| Crystal | Symmetry | Theory | Remark | Result |
|---|---|---|---|---|
| RbAg3Cl6 | Cmmm | GGA-PBEsol | - | conventional cell volume 509.3 Å³; number of formula units Z 2 |
| C4H3ClO4 | P21/c, No. 14 | r2SCAN+rVV10 | - | unit-cell volume 566.9 Å³; number of formula units Z 4 |
| K2NiCl4 | I4/mmm, No. 139 | AM05 | doubtful | conventional cell volume 349.9 Å³; number of atoms in the cell 14 |
| Fe2Ir3 | R-3m, No. 166 | GGA-PBEsol | - | unit cell volume (hexagonal axes) 195.3 Å³; number of formula units Z 3 |